Simulation summary

- FeAl3Si2 (space group I4cm): r2SCAN stiffness matrix element C11 247 GPa, stiffness matrix element C12 56.6 GPa, stiffness matrix element C13 65.9 GPa, stiffness matrix element C33 274 GPa, stiffness matrix element C44 78.9 GPa, stiffness matrix element C66 73.7 GPa
- RbHB2P2O9 (space group P2_1/c): r2SCAN RMS atomic displacement (O, a axis, 298 K) 0.103 angstrom, root-mean-square displacement of oxygen atoms along b at 298 K 0.104 angstrom, rms displacement of O along c at 298 K 0.114 angstrom
- Rb2CdZn3F12 (space group R-3m): r2SCAN saturation magnetic polarisation Js 0.084 T, spin polarization at the Fermi level -96 %
- Li4FeW2SbO12 (space group P1): r²SCAN+U paramagnetic Curie temperature θp -85 K
- Sr3InO (space group C2/m): r²SCAN+rVV10 unscreened Drude plasma energy 2.43 eV, smallest principal value of unscreened ħω_p 1.64 eV, lowest plasmon frequency 6.01 eV, LSPR quality factor −ε′/ε″ (λ = 633 nm) 0.39, αs (opaque sample) 48 %, daylight transmission at 10 nm thickness 58 %
- AgAuGa2Te4 (space group I-4): r²SCAN + SOC (remark: The undoped crystal's own electrons and holes change the coefficient by 10 μV/K or more up to 10¹⁸ per cm³ at 300 K, up to 10¹⁹ at 600 K and up to 10¹⁹ at 900 K, and the second set's often at heavier doping and lower temperature too. Those values, of which some even have their sign reversed, hang on the gap, and on giving electrons and holes the same relaxation time. r2SCAN usually makes a gap too narrow. HSE06 gives these bands a gap of 0.58 eV) ni at 300 K 4.5e+16 cm^-3, ni at 600 K 7.1e+17 cm^-3, ni at 900 K 2.8e+18 cm^-3
- Hf4Ga2CN (space group P-3m1): r2SCAN enthalpy of formation -1.03 eV per atom
- a-AlBOxNy (Al:B = 55:45, O:N = 90:10): r²SCAN with HSE06's shift (remark: a learned potential made the glass) calculated Tauc-plot optical bandgap 6.028 eV, n(633 nm) 1.619
- C30H24N10O2 (space group P-1): r²SCAN+rVV10 main component Vzz of the EFG tensor at O 14.8 ×10²¹ V/m², O-site field-gradient asymmetry parameter 0.73, magnitude of CQ(O) 9.15 MHz, highest zero-field quadrupole resonance frequency of the O nuclei 2.53 MHz
- Ba3AsN (space group C2/m): r²SCAN + SOC thermopower S (undoped, T = 900 K) -102 μV K⁻¹
- Cr2As (space group P-62m): r2SCAN stiffness matrix element C11 189 GPa, stiffness matrix element C12 65.4 GPa, stiffness matrix element C13 43.0 GPa, stiffness matrix element C33 148 GPa, stiffness matrix element C44 41.0 GPa
- Nd6IrO12 (space group R-3): r2SCAN closest Ir–O contact distance 1.96 angstrom, closest Nd–O contact distance 2.30 angstrom